Calculated properties

crystal	space group	case	method	DMFT spectral gap in the paramagnetic state [eV]	DMFT mass enhancement	coefficient of the T-linear electronic heat capacity per formula unit in DMFT [mJ/(mol K²)]	maximum persistent local moment μ_loc (one Cartesian component, paramagnetic DMFT) [Bohr magnetons]	largest equal-time local moment along one axis in DMFT [Bohr magnetons]
ZrMn4As2	P42/mnm	double counting: fixed, kelvin: 600	PBEsol+DMFT at 600 K with a fixed double counting, paramagnetic	0.0	2.1	42.5	0.9	2.20